{"formula": "Zr6CO2", "sg": "P-31m", "xc": "HSE", "average volume per atom [Å^3/atom]": 16}
{"formula": "epsilon-nickel nitride", "xc": "r²SCAN", "average linear thermal expansion coefficient at room temperature [ppm/K]": 9.7, "mean coefficient of linear thermal expansion from 300 to 1000 K [ppm/K]": 11.1, "αL (full QHA, 300 K) [ppm/K]": 10.3, "electronic thermal expansion coefficient αel [ppm/K]": 0.2, "mode-averaged Grüneisen parameter ⟨γ⟩ at room temperature": 1.70, "thermal pressure coefficient at room temperature [MPa/K]": 6.2, "measured": "Ni3N (hexagonal, P6322): linear thermal expansion coefficient 13 10⁻⁶/K"}
{"formula": "ZrTi7Ni5", "sg": "No. 44", "xc": "r²SCAN", "total magnetic moment per atom [μ_B/atom]": 0.0}
{"formula": "CsTlWBr6", "sg": "No. 163", "xc": "r²SCAN+U+rVV10", "occupation n_5p per Cs atom": 6.0, "DOS-weighted average of E − E_VBM over occupied Cs 5p states [eV]": -7.39, "occupation n_6s per Tl atom": 2.0, "DOS-weighted average of E − E_VBM over occupied Tl 6s states [eV]": -3.79, "occupation n_6p per Tl atom": 0.8, "occupation n_5d per W atom": 4.3}